Computed values

According to r2SCAN meta-GGA, Nd2AlGe2As4 (C2/m, #12) (remark: 4f moments left out) has a magnetic moment of 0.00 μB per formula unit.

At the r2SCAN meta-GGA level, Hf4Ag2AlN2 (P63/mmc, #194) shows a magnetic moment of 0.00 μB per formula unit.

According to r²SCAN+rVV10, Nb2SiS6 (P-3m1, #164) has a magnetic moment of 0.00 μB per formula unit.

According to r²SCAN+D4, PTeO4F (P-1) has a magnetic moment of 0.00 μB per formula unit.